Calculated properties

crystal & symmetry & system & method & work function Φ [eV] \\
\hline
AgCu2SbS4 (102) surface & #121 & AgCu2SbS4 termination above AgCu2SbS4 & r²SCAN & 5.58 \\